Computed values

Calculations on Zn4B6O12Se in I-43m with r2SCAN yield a bulk modulus of 191 GPa.
With r²SCAN+rVV10 shifted to the HSE06 gap, we obtain for C12H13N5O2 in P-1, No. 2 an onset of direct absorption at 1 per μm of 2.99 eV, a calculated onset above band gap of 0.22 eV, an onset of direct absorption at 10 per μm of 3.06 eV, a direct absorption at 589 nm of 0.00 per μm and an efficiency of an ideal solar cell 0.5 μm thick by direct absorption of 4.9 %.
With r2SCAN, we obtain for a neutral B interstitial in Au2Cu4Sn3Bi3 in P3m1 (36-atom cell) a density of states within about 0.4 eV of the Fermi level of 0.363 states/eV per atom.
Calculations on Hf6PdTe2 in P-62m, No. 189 with r2SCAN yield a width of hyperbolic range of 0.05 eV and a mean interband ε2 from 800 to 2500 nm of 39.